DFT (PBEsol) run on PbHgGd (space group P6₃/mmc, no. 194) (remark: another spin order may be lower) finished: magnetic moment = 7.31 μB per formula unit
DFT (r2SCAN) run on Ti₃MgLa₂Ca₂O₁₂ (space group P1, no. 1) finished: magnetic moment per formula unit = 0.00 μB
r2SCAN+rVV10 run on Na₂KPS₄ (space group Pmn2₁, no. 31) finished: magnetic moment = 0.00 μB/formula unit
r2SCAN+rVV10 run on CsCl-type ZnLa (space group Pm3̄m, no. 221) finished: total magnetic moment = 0.00 μB/formula unit
r2SCAN+rVV10 run on CoLiK₂F₆ (space group Fm3̄m, no. 225) finished: total magnetic moment = 0.00 μB/formula unit
DFT (r2SCAN) run on BaAuGe3 (space group I4mm) finished: total magnetic moment = 0.00 μB per formula unit
DFT (r2SCAN) run on InNa₃O₃ (space group P1̄, no. 2) finished: net moment = 0.00 μB/formula unit
DFT (r2SCAN) run on GdSeO₃Br (space group Pnma, no. 62) finished: total magnetic moment = 0.00 μB/formula unit
DFT (r2SCAN) run on calcium pyroarsenate (space group P4₁2₁2, no. 92) finished: magnetic moment = 0.00 μB per formula unit
hybrid DFT (HSE06) run on rippite (NbKSi₂O₇) finished: total magnetic moment = 0.00 μB per formula unit
r2SCAN+rVV10 run on Al₂HgSiAs₄ (space group I4̄2m, no. 121) finished: total magnetic moment = 0.00 μB/formula unit
DFT (r2SCAN) run on K2SiN2 (space group Ibam) finished: total magnetic moment = 0.00 μB/formula unit
DFT (PBE) run on CdFeCo₂ (space group Fm3̄m, no. 225) (remark: another spin order may be lower) finished: magnetic moment = 5.39 μB per formula unit
DFT (r2SCAN) run on CrMnLi₂O₄ (space group C2/m, no. 12) finished: net magnetic moment = 0.00 μB/formula unit
r2SCAN+rVV10 run on TaY₂Te₅ (space group P1̄, no. 2) (remark: the magnetic order is undecided) finished: magnetic moment per formula unit = 0.33 μB
DFT (r2SCAN) run on AlAcO₃ (space group Pm3̄m, no. 221) finished: magnetic moment = 0.00 μB/formula unit